Formula & Space group & Theory & Remark & Result \\
\hline
Cu4Lu4O4SSe3 & P4mm & PET-OMAD-S (machine-learned potential) & doubtful: it relaxed to a cell whose proportions differ from the given one's by over 8% & volume per atom 15 Å³ per atom \\
yttrium silver silicide (Y5Ag2Si2) & Cmce & r2SCAN & - & nearest-neighbour spacing d(Si–Si) 2.54 Å; NN Y–Si separation 2.99 Å; NN Y–Ag separation 3.01 Å \\